With GGA-PBEsol, we obtain for B2 AlRu in Pm-3m an isotropically averaged linear thermal expansion coefficient (TEC) at 300 K of 7.869 10⁻⁶/K, a Grüneisen parameter at 300 K of 1.822, a heat capacity at 300 K under constant pressure of 45.88 J/(mol K) and an entropy at 298.15 K of 51.04 J/(mol K).